{"formula": "intermetallic ScPd2ZnGa2", "sg": "#164", "xc": "r2SCAN", "distance to the convex hull [meV atom⁻¹]": 87, "E_coh per atom [eV atom⁻¹]": 3.87, "N(EF) [per eV per atom]": 0.45, "bare Sommerfeld coefficient [mJ/(mol K²)]": 6.42, "ρ [g cm⁻³]": 7.99}
{"formula": "YSc7", "sg": "Fm-3m", "xc": "r2SCAN", "distance to the convex hull [meV atom⁻¹]": 90, "E_coh per atom [eV atom⁻¹]": 3.95, "N(EF) [per eV per atom]": 1.08, "bare Sommerfeld coefficient [mJ/(mol K²)]": 20.32, "ρ [g cm⁻³]": 3.18}
{"formula": "intermetallic Y3PtAg2In3", "sg": "#189", "xc": "r2SCAN", "distance to the convex hull [meV atom⁻¹]": 28, "E_coh per atom [eV atom⁻¹]": 4.14, "N(EF) [per eV per atom]": 0.52, "bare Sommerfeld coefficient [mJ/(mol K²)]": 11.07, "ρ [g cm⁻³]": 8.30, "formation energy per atom including spin-orbit coupling [eV atom⁻¹]": -0.696}
{"formula": "intermetallic SrCa5Pd6", "sg": "#71", "xc": "r2SCAN", "distance to the convex hull [meV atom⁻¹]": 30, "E_coh per atom [eV atom⁻¹]": 3.70, "N(EF) [per eV per atom]": 0.35, "bare Sommerfeld coefficient [mJ/(mol K²)]": 10.0, "ρ [g cm⁻³]": 5.78}
{"formula": "LaRh6Ge3Si", "sg": "P-6m2", "xc": "r2SCAN", "distance to the convex hull [meV atom⁻¹]": 0.0, "E_coh per atom [eV atom⁻¹]": 5.68, "N(EF) [per eV per atom]": 0.35, "bare Sommerfeld coefficient [mJ/(mol K²)]": 9.0, "ρ [g cm⁻³]": 9.79}
{"formula": "intermetallic ScTiCoRu", "sg": "#216", "xc": "r2SCAN", "distance to the convex hull [meV atom⁻¹]": 48, "E_coh per atom [eV atom⁻¹]": 5.45, "N(EF) [per eV per atom]": 0.33, "bare Sommerfeld coefficient [mJ/(mol K²)]": 3.08, "ρ [g cm⁻³]": 7.10}
{"formula": "CaTi4Ir5", "sg": "P4/mmm", "xc": "r2SCAN", "distance to the convex hull [meV atom⁻¹]": 22, "E_coh per atom [eV atom⁻¹]": 6.49, "N(EF) [per eV per atom]": 0.67, "bare Sommerfeld coefficient [mJ/(mol K²)]": 15.8, "ρ [g cm⁻³]": 12.54, "formation energy per atom including spin-orbit coupling [eV atom⁻¹]": -0.837}
{"formula": "quadruple perovskite SmCu3Mn4O12", "xc": "r²SCAN+U", "distance to the convex hull [meV atom⁻¹]": 0.0, "N(EF) [per eV per atom]": 0.14, "bare Sommerfeld coefficient [mJ/(mol K²)]": 6.8, "ρ [g cm⁻³]": 6.48, "net magnetic moment excluding 4f moments [μB per formula unit]": 10.00}
{"formula": "Y2Ru3Sn5", "sg": "Ibam", "xc": "r2SCAN", "distance to the convex hull [meV atom⁻¹]": 39, "E_coh per atom [eV atom⁻¹]": 4.79, "N(EF) [per eV per atom]": 0.22, "bare Sommerfeld coefficient [mJ/(mol K²)]": 5.3, "ρ [g cm⁻³]": 8.36, "formation energy per atom including spin-orbit coupling [eV atom⁻¹]": -0.443}
{"formula": "Sr2Ca4Sb3F2", "sg": "I4/mmm", "xc": "r²SCAN+rVV10", "distance to the convex hull [meV atom⁻¹]": 57, "E_coh per atom [eV atom⁻¹]": 4.08, "N(EF) [per eV per atom]": 0.45, "bare Sommerfeld coefficient [mJ/(mol K²)]": 11.7, "ρ [g cm⁻³]": 4.17, "formation energy per atom including spin-orbit coupling [eV atom⁻¹]": -1.993}
{"formula": "HfPd3Al2", "sg": "P-3m1", "xc": "r2SCAN", "distance to the convex hull [meV atom⁻¹]": 35, "E_coh per atom [eV atom⁻¹]": 5.14, "N(EF) [per eV per atom]": 0.39, "bare Sommerfeld coefficient [mJ/(mol K²)]": 5.52, "ρ [g cm⁻³]": 9.77, "formation energy per atom including spin-orbit coupling [eV atom⁻¹]": -0.830}
{"formula": "MgZn2Ga6", "sg": "C2/c", "xc": "r2SCAN", "distance to the convex hull [meV atom⁻¹]": 89, "E_coh per atom [eV atom⁻¹]": 2.38, "N(EF) [per eV per atom]": 0.27, "bare Sommerfeld coefficient [mJ/(mol K²)]": 5.85, "ρ [g cm⁻³]": 5.87}
{"formula": "intermetallic HfPd5Zn4", "sg": "#123", "xc": "r2SCAN", "distance to the convex hull [meV atom⁻¹]": 39, "E_coh per atom [eV atom⁻¹]": 3.87, "N(EF) [per eV per atom]": 0.41, "bare Sommerfeld coefficient [mJ/(mol K²)]": 9.6, "ρ [g cm⁻³]": 10.98, "formation energy per atom including spin-orbit coupling [eV atom⁻¹]": -0.596}
{"formula": "TiVSi2As2", "sg": "P4mm", "xc": "r2SCAN", "distance to the convex hull [meV atom⁻¹]": 59, "E_coh per atom [eV atom⁻¹]": 4.62, "N(EF) [per eV per atom]": 0.38, "bare Sommerfeld coefficient [mJ/(mol K²)]": 5.34, "ρ [g cm⁻³]": 5.64}
{"formula": "ordered SrAu2In1.5Al0.5", "sg": "#115", "xc": "r2SCAN", "distance to the convex hull [meV atom⁻¹]": 53, "E_coh per atom [eV atom⁻¹]": 3.42, "N(EF) [per eV per atom]": 0.42, "bare Sommerfeld coefficient [mJ/(mol K²)]": 5.00, "ρ [g cm⁻³]": 9.17, "formation energy per atom including spin-orbit coupling [eV atom⁻¹]": -0.623}
{"formula": "intermetallic La2YGa", "sg": "#63", "xc": "r2SCAN", "distance to the convex hull [meV atom⁻¹]": 77, "E_coh per atom [eV atom⁻¹]": 4.03, "N(EF) [per eV per atom]": 0.93, "bare Sommerfeld coefficient [mJ/(mol K²)]": 8.76, "ρ [g cm⁻³]": 5.63}
{"formula": "scandium magnesium boride (Sc2MgB6)", "sg": "#191", "xc": "r2SCAN", "distance to the convex hull [meV atom⁻¹]": 0.0, "E_coh per atom [eV atom⁻¹]": 5.88, "N(EF) [per eV per atom]": 0.18, "bare Sommerfeld coefficient [mJ/(mol K²)]": 3.78, "ρ [g cm⁻³]": 3.34}
{"formula": "intermetallic Fe4Co", "sg": "#166", "xc": "r2SCAN", "distance to the convex hull [meV atom⁻¹]": 7, "E_coh per atom [eV atom⁻¹]": 4.78, "N(EF) [per eV per atom]": 0.37, "bare Sommerfeld coefficient [mJ/(mol K²)]": 4.30, "ρ [g cm⁻³]": 8.13}
{"formula": "Pd5RhSe12", "sg": "C2/m", "xc": "r²SCAN+rVV10", "distance to the convex hull [meV atom⁻¹]": 21, "E_coh per atom [eV atom⁻¹]": 3.70, "N(EF) [per eV per atom]": 0.17, "bare Sommerfeld coefficient [mJ/(mol K²)]": 7.0, "ρ [g cm⁻³]": 7.04}
{"formula": "ScGe3", "sg": "Pm-3m", "xc": "r2SCAN", "distance to the convex hull [meV atom⁻¹]": 227, "E_coh per atom [eV atom⁻¹]": 4.14, "N(EF) [per eV per atom]": 0.55, "bare Sommerfeld coefficient [mJ/(mol K²)]": 5.16, "ρ [g cm⁻³]": 6.05}
{"formula": "calcium nickel silicide (CaNi2Si)", "sg": "#63", "xc": "r2SCAN", "distance to the convex hull [meV atom⁻¹]": 39, "E_coh per atom [eV atom⁻¹]": 4.52, "N(EF) [per eV per atom]": 0.37, "bare Sommerfeld coefficient [mJ/(mol K²)]": 3.48, "ρ [g cm⁻³]": 4.62}
{"formula": "intermetallic Zr3Au4Zn4", "sg": "#71", "xc": "r2SCAN", "distance to the convex hull [meV atom⁻¹]": 29, "E_coh per atom [eV atom⁻¹]": 3.79, "N(EF) [per eV per atom]": 0.47, "bare Sommerfeld coefficient [mJ/(mol K²)]": 12.1, "ρ [g cm⁻³]": 11.44, "formation energy per atom including spin-orbit coupling [eV atom⁻¹]": -0.486}
{"formula": "HfZr2NiPd3As4", "sg": "#6", "xc": "r2SCAN", "distance to the convex hull [meV atom⁻¹]": 19, "E_coh per atom [eV atom⁻¹]": 5.08, "N(EF) [per eV per atom]": 0.10, "bare Sommerfeld coefficient [mJ/(mol K²)]": 2.6, "ρ [g cm⁻³]": 8.86, "formation energy per atom including spin-orbit coupling [eV atom⁻¹]": -0.877}
{"formula": "cerium telluride (CeTe)", "sg": "#221", "lab value": "CeTe (Fm-3m): formation enthalpy -72 kcal/mol, or -1.56 eV/atom (298 K)", "xc": "r²SCAN+rVV10", "distance to the convex hull [meV atom⁻¹]": 94, "E_coh per atom [eV atom⁻¹]": 5.02, "N(EF) [per eV per atom]": 0.70, "bare Sommerfeld coefficient [mJ/(mol K²)]": 3.30, "ρ [g cm⁻³]": 7.53, "formation energy per atom including spin-orbit coupling [eV atom⁻¹]": -1.578}
{"formula": "intermetallic Pd6Zn", "sg": "#166", "xc": "r2SCAN", "distance to the convex hull [meV atom⁻¹]": 70, "E_coh per atom [eV atom⁻¹]": 3.87, "N(EF) [per eV per atom]": 1.18, "bare Sommerfeld coefficient [mJ/(mol K²)]": 19.46, "ρ [g cm⁻³]": 11.27}
{"formula": "La6Au2ON", "sg": "#14", "xc": "r²SCAN+rVV10", "distance to the convex hull [meV atom⁻¹]": 11, "E_coh per atom [eV atom⁻¹]": 5.40, "N(EF) [per eV per atom]": 0.62, "bare Sommerfeld coefficient [mJ/(mol K²)]": 14.6, "ρ [g cm⁻³]": 8.27, "formation energy per atom including spin-orbit coupling [eV atom⁻¹]": -1.350}
{"formula": "MoGaAl", "sg": "P-1", "xc": "r2SCAN", "distance to the convex hull [meV atom⁻¹]": 105, "E_coh per atom [eV atom⁻¹]": 4.19, "N(EF) [per eV per atom]": 0.22, "bare Sommerfeld coefficient [mJ/(mol K²)]": 1.59, "ρ [g cm⁻³]": 7.02}
{"formula": "Ti3CTe", "sg": "#63", "xc": "r2SCAN", "distance to the convex hull [meV atom⁻¹]": 37, "E_coh per atom [eV atom⁻¹]": 5.56, "N(EF) [per eV per atom]": 0.57, "bare Sommerfeld coefficient [mJ/(mol K²)]": 6.75, "ρ [g cm⁻³]": 6.13, "formation energy per atom including spin-orbit coupling [eV atom⁻¹]": -0.765}
{"formula": "ordered K2Mg0.5Cd0.5Sn", "sg": "#187", "xc": "r2SCAN", "distance to the convex hull [meV atom⁻¹]": 23, "E_coh per atom [eV atom⁻¹]": 1.84, "N(EF) [per eV per atom]": 0.012, "bare Sommerfeld coefficient [mJ/(mol K²)]": 0.12, "ρ [g cm⁻³]": 3.04, "formation energy per atom including spin-orbit coupling [eV atom⁻¹]": -0.249}
{"formula": "Sc3RhAg", "sg": "Cmcm", "xc": "r2SCAN", "distance to the convex hull [meV atom⁻¹]": 73, "E_coh per atom [eV atom⁻¹]": 4.56, "N(EF) [per eV per atom]": 0.60, "bare Sommerfeld coefficient [mJ/(mol K²)]": 7.10, "ρ [g cm⁻³]": 5.91}
{"formula": "intermetallic La5ScMg6", "sg": "#65", "xc": "r2SCAN", "distance to the convex hull [meV atom⁻¹]": 28, "E_coh per atom [eV atom⁻¹]": 2.92, "N(EF) [per eV per atom]": 1.05, "bare Sommerfeld coefficient [mJ/(mol K²)]": 29.6, "ρ [g cm⁻³]": 4.07}
{"formula": "SrMg7Al5", "sg": "Imm2", "xc": "r2SCAN", "distance to the convex hull [meV atom⁻¹]": 21, "E_coh per atom [eV atom⁻¹]": 2.52, "N(EF) [per eV per atom]": 0.37, "bare Sommerfeld coefficient [mJ/(mol K²)]": 11.2, "ρ [g cm⁻³]": 2.35}